- Pt4CdTlB2 in I-42m: PBEsol unit cell volume 299.2 Å³, number of atoms in the cell 16
- AuTlSb in Pna21: r2SCAN+rVV10 cell volume (24 atoms) 628.6 Å³
- MoPt2Cd in P4/mmm: PBEsol unit cell volume 63.32 Å³, number of atoms in the cell 4
- Cd(H2PO3)2·H2O in P-1: r2SCAN+rVV10 volume of the unit cell (32 atoms) 323.5 Å³
- WMo3N4 in P63mc: r2SCAN+SOC cell volume V (16 atoms) 160.9 Å³
- Ti3FeS6 in R-3: r²SCAN cell volume (hexagonal axes, Z = 3) 492.7 Å³, volume per atom 16.42 Å³
- rock-salt PbTe in Fm-3m: WC unit cell volume 266.3 Å³, number of atoms in the cell 8
- TaNbAsP in Cm: LDA cell volume V 257.5 Å³, number of formula units Z 4
- Ag4AlGa in Pm: r²SCAN volume of the conventional unit cell (6 atoms) 99.94 Å³
- Cu2SiSe3 in Cc: PET-OMAD-S (machine-learned potential) unit cell volume (Z = 4) 486.2 Å³, volume per atom 20.26 Å³
- Y2CoVN4 in P21: r²SCAN cell volume V 184.3 Å³, number of formula units Z 2
- CsCaBiCl6 in P312: r2SCAN+rVV10 unit-cell volume (9 atoms) 324.4 Å³
- Sn4AsSbBr2 in P2/m: OFR2 cell volume V 233.3 Å³, number of atoms in the cell 8
- Ni3Sn-type Sc3In: r²SCAN unit cell volume (Z = 2) 185.7 Å³, volume per atom 23.22 Å³
- YScF6 in Fm-3m: HSE06 unit cell volume 591.1 Å³, number of formula units Z 4, volume per atom 18.47 Å³
- NbTe4 in P4/mcc: PBE volume of the unit cell (Z = 2) 305.2 Å³